Calculated properties

Q: What does r2SCAN give for Mn3Ni4Sn [#166]?
A: The theoretical band gap is 0.00 eV.

Q: What does M11 give for LiRuCl6 [#148] (remark: not the ground state)?
A: The theoretical band gap is 6.32 eV.

Task: estimate the HSE06 result for LuAgV2Te4 [P21/m].
Answer: theoretical band gap 1.73 eV

Task: estimate the optB86b-vdW result for Sc3Co2Ga [P4/mmm] (-3.6% uniaxial strain along [001], other dimensions held).
Answer: theoretical band gap 0.00 eV

Task: estimate the HSE06 result for Tl3SbSe3 [R3m].
Answer: theoretical band gap 1.37 eV

Task: estimate the HSE06 result for Sr6Bi3As [#14].
Answer: theoretical band gap 0.82 eV

Task: estimate the GW (G0W0 from PBEsol) result for WC-type molybdenum mononitride.
Answer: theoretical band gap 0.00 eV
Experimentally, MoN (phase not stated) has a band gap of 0 eV (a metal, no gap).

Task: estimate the r2SCAN result for Rb2GaB5O10·4H2O [C2221].
Answer: theoretical band gap 5.72 eV

Task: estimate the r²SCANh result for ordered Mg0.25Zn0.75Se0.75Te0.25 [#160].
Answer: theoretical band gap 1.79 eV

Task: estimate the r²SCAN+rVV10 result for Ag2PdBr5 [#63].
Answer: theoretical band gap 0.00 eV

Task: estimate the CAM-B3LYP+SOC result for LaBiSc2O6 [R3] (on the lattice of LaBiAl2O6).
Answer: theoretical band gap 6.18 eV

Task: estimate the r²SCAN-L result for MoWSiGe3 [Amm2] (1 + 1 superlattice).
Answer: theoretical band gap 0.00 eV

Q: What does PBEsol give for Ta3NbSi3 [#63]?
A: The theoretical band gap is 0.00 eV.

Q: What does HSE06 give for Li3Zn4GaAl2Si10S10 [C2/m]?
A: The theoretical band gap is 1.18 eV.

Q: What does GW (G0W0 from r²SCAN) give for laurionite-type lead bromide hydroxide?
A: The theoretical band gap is 4.88 eV.

Q: What does LDA give for SrPtCu4 [P-6m2]?
A: The theoretical band gap is 0.00 eV.